1. CdBaS2 (Pnma), hole carriers: HSE06 + spin-orbit coupling thermopower S with 1e+18 carriers/cm³ at 600 K 691 μV K⁻¹, thermopower S with 1e+19 carriers/cm³ at 600 K 493 μV K⁻¹, thermopower S with 1e+20 carriers/cm³ at 600 K 297 μV K⁻¹, thermopower S with 1e+21 carriers/cm³ at 600 K 107 μV K⁻¹